Simulation summary

Calculations on Sn₂ZnSe₄ [C2, no. 5] with r²SCAN+rVV10 yield a first-neighbor distance r(Zn–Se) of 2.44 angstrom and a first-neighbor distance r(Sn–Se) of 2.54 angstrom.

Calculations on Nb₃B₂S [P6₃/mmc, no. 194] with r2SCAN yield a plasma frequency of 4.25 eV, a square root of the mean-square Fermi velocity of 5.01 ×10⁵ m/s, a resistivity–mean free path product (ρλ) of 14.9 ×10⁻¹⁶ Ω m², a smallest intraband plasma frequency of 4.08 eV, a ħω_p (max) of 4.34 eV and a product of bulk resistivity and mean free path (ρ_0λ) along the optimal axis of 14.6 ×10⁻¹⁶ Ω m².